First-principles data

According to HSE06+SOC, orthorhombic TiNiSi [Pnma] has an intrinsic thermopower at 300 K with a scattering rate proportional to the density of states of -20 μV K⁻¹, an intrinsic thermopower at 600 K with a scattering rate proportional to the density of states of -32 μV K⁻¹ and an intrinsic thermopower at 900 K with a scattering rate proportional to the density of states of -31 μV K⁻¹.
At the r²SCAN+SOC level, SrCuBi [P6₃/mmc] (remark: The undoped crystal's own electrons and holes change the coefficient by 10 μV/K or more up to 10¹⁹ per cm³ at 300 K, up to 10²⁰ at 600 K and up to 10²⁰ at 900 K, and the second set's often at heavier doping and lower temperature too. Those values, of which some even have their sign reversed, hang on the overlap, and on giving electrons and holes the same relaxation time. r2SCAN can close a real gap) shows an intrinsic thermopower at 300 K with a scattering rate proportional to the density of states of 77 μV K⁻¹, an intrinsic thermopower at 600 K with a scattering rate proportional to the density of states of 61 μV K⁻¹ and an intrinsic thermopower at 900 K with a scattering rate proportional to the density of states of 50 μV K⁻¹.